According to r2SCAN+U, CaBiCrO5 [P21/c, #14] has an energy above the convex hull of 52 meV atom⁻¹, a calculated density of 4.98 g/cm³ and a formation enthalpy with spin-orbit coupling of -2.088 eV atom⁻¹.

According to r2SCAN+rVV10, RbLaGeSe4 [P21, #4] has an energy above the convex hull of 0.0 meV atom⁻¹, an atomization energy per atom of 4.25 eV atom⁻¹ and a calculated density of 4.76 g/cm³.

Experiment gives PtBr2 (phase not stated) a cohesive energy of 2.96 eV per atom (heats of formation), a density of 6.65 g/cm³ (298 K) and a formation enthalpy of -82 kJ/mol (298 K). According to r2SCAN+rVV10, PtBr2 [P21/c, #14] has an energy above the convex hull of 34 meV atom⁻¹, an atomization energy per atom of 3.29 eV atom⁻¹, a calculated density of 7.32 g/cm³ and a formation enthalpy with spin-orbit coupling of -0.232 eV atom⁻¹.

According to r2SCAN+U, Li2Fe3VO8 [R-3m] has an energy above the convex hull of 107 meV atom⁻¹ and a calculated density of 4.11 g/cm³.

According to r2SCAN+rVV10, Mg2CdSe3 [Cc] has an energy above the convex hull of 17 meV atom⁻¹, an atomization energy per atom of 3.39 eV atom⁻¹ and a calculated density of 4.11 g/cm³.

At the r²SCAN level, Ca2TeO5 [C2/c] shows an energy above the convex hull of 8 meV atom⁻¹, an atomization energy per atom of 4.95 eV atom⁻¹, a calculated density of 4.50 g/cm³ and a formation enthalpy with spin-orbit coupling of -2.362 eV atom⁻¹.

At the r2SCAN+rVV10 level, C16H40CuN14 [I4/m, #87] shows an energy above the convex hull of 238 meV atom⁻¹, an atomization energy per atom of 4.09 eV atom⁻¹ and a calculated density of 1.33 g/cm³.

According to r2SCAN+rVV10, C5H6IN3O2 [P212121, #19] has an energy above the convex hull of 359 meV atom⁻¹, an atomization energy per atom of 4.51 eV atom⁻¹, a calculated density of 2.19 g/cm³ and a formation enthalpy with spin-orbit coupling of -0.150 eV atom⁻¹.